We ran DFT (r2SCAN) on CuGaHf (No. 194) and found that its Drude plasma frequency is 4.88 eV, its root mean square (RMS) electron velocity on the Fermi surface is 4.89 ×10⁵ m/s, its product of resistivity and mean free path is 10.9 ×10⁻¹⁶ Ω m², its minimum unscreened plasma frequency is 4.78 eV, its plasma frequency along the direction where it is highest is 5.06 eV and its ρλ product along the best axis is 9.71 ×10⁻¹⁶ Ω m².